According to DFT-r2SCAN, B2 HfRh has a local spin moment on Rh of 0.00 Bohr magnetons.